{"formula": "Ga₃NiSc₃Ge₂", "sg": "P31m", "case": "germanium-site silicon, 1 in 6", "xc": "PET-OMat-S (machine-learned potential)", "substitutional energy [eV]": 0.05}
{"formula": "Sr2Pd8P", "sg": "Amm2", "xc": "r2SCAN", "reflectivity for light of wavelength 450 nm [%]": 55, "reflectivity for light of wavelength 550 nm [%]": 58, "reflectivity for light of wavelength 633 nm [%]": 57, "reflectivity for light of wavelength 650 nm [%]": 57}
{"formula": "FeIrCaGe₂", "sg": "F222", "xc": "r2SCAN", "V/N [Å3/atom]": 17.6}
{"formula": "SnMnLi₂Br₆", "sg": "R3", "xc": "HSE06", "largest magnitude of the magnetisation integrated over one Mn-centred atomic sphere [μB]": 4.56}